Computed values

Er2MgSe4 in #227, Er monovacancy by r2SCAN+rVV10 with HSE06 band edges (remark: further charges may be stable) → non-4f unpaired-electron count for net charge +3 0.00, non-4f unpaired-electron count for net charge +2 1, non-4f unpaired-electron count for net charge +1 0.00, non-4f unpaired-electron count for net charge -2 1, non-4f unpaired-electron count for net charge -3 0.00
ScWN3 in P21/m, Dy on Sc's site by r2SCAN with HSE06 band edges → non-4f unpaired-electron count for net charge +1 1, non-4f unpaired-electron count for net charge 0 0.00
Na3SmBr6 in #148, Sm on the Na site, site 6c at 0 0 0.31 by r2SCAN+rVV10 with HSE06 band edges → non-4f unpaired-electron count for net charge +2 0.00, non-4f unpaired-electron count for net charge +1 1, non-4f unpaired-electron count for net charge -1 3
CsTmZnTe3 in Cmcm, Zn on Tm's site by r2SCAN+rVV10 with HSE06 band edges (remark: further charges may be stable) → non-4f unpaired-electron count for net charge 0 1, non-4f unpaired-electron count for net charge -1 0.00
Mg2CdS3 in #43, Sm on the Cd site by r2SCAN with HSE06 band edges (remark: further charges may be stable) → non-4f unpaired-electron count for net charge +1 0.00, non-4f unpaired-electron count for net charge 0 1
MgMoTeO6 in #18, Tm on the Te site by r2SCAN+rVV10 with HSE06 band edges → non-4f unpaired-electron count for net charge +1 0.00, non-4f unpaired-electron count for net charge 0 1, non-4f unpaired-electron count for net charge -1 0.00
Ba4Nb2O9 in #176, Tm on the Ba site, site 4f at 1/3 2/3 0.14 by r2SCAN with HSE06 band edges → non-4f unpaired-electron count for net charge +1 0.00, non-4f unpaired-electron count for net charge 0 1, non-4f unpaired-electron count for net charge -1 0.00
Na3Tm2InSe6 in C2/m, Na on Tm's site by r2SCAN+rVV10 with HSE06 band edges → non-4f unpaired-electron count for net charge 0 0.00, non-4f unpaired-electron count for net charge -1 1, non-4f unpaired-electron count for net charge -2 0.00
LiTbSe2 in #166, Zr on the Tb site by r2SCAN with HSE06 band edges (remark: further charges may be stable) → non-4f unpaired-electron count for net charge +1 0.00, non-4f unpaired-electron count for net charge 0 1
Ba2ZnSi2O7 in C2/c, Pr on Ba's site by r2SCAN with HSE06 band edges (remark: further charges may be stable) → non-4f unpaired-electron count for net charge +1 0.00, non-4f unpaired-electron count for net charge 0 1
SrMgF4 in #36, Sm on the Sr site by r2SCAN with HSE06 band edges (remark: further charges may be stable) → non-4f unpaired-electron count for net charge +1 0.00, non-4f unpaired-electron count for net charge 0 1
TiSiO4 in F-43m, Tb on Ti's site by r2SCAN with HSE06 band edges (remark: further charges may be stable) → non-4f unpaired-electron count for net charge 0 1, non-4f unpaired-electron count for net charge -1 0.00